{"formula": "tetragonal Rb2MnBr4", "sg": "I4/mmm, no. 139", "case": "on the lattice of Rb2MnCl4", "xc": "PBEsol+DMFT", "largest persistent d-electron local moment in the paramagnet [μ_B]": 4.783, "largest instantaneous d-electron local moment [μ_B]": 4.804}
{"formula": "InGaPSb", "sg": "Pmm2", "case": "+1.5% uniaxial strain along [100]", "xc": "hybrid DFT (HSE06)", "lowest Γ-point phonon frequency excluding acoustic modes (imaginary reported as negative) [cm-1]": 36.97}
{"formula": "hexagonal LaMn2Al9", "sg": "P6/mmm, no. 191", "xc": "DFT (r2SCAN)", "real permittivity ε′ at 633 nm": 1.6, "imaginary part of the relative permittivity at 633 nm": 33}
{"formula": "tetragonal Li2MgHgBi2", "sg": "P-4m2, no. 115", "xc": "SOGGA", "formation enthalpy [eV atom⁻¹]": -0.27}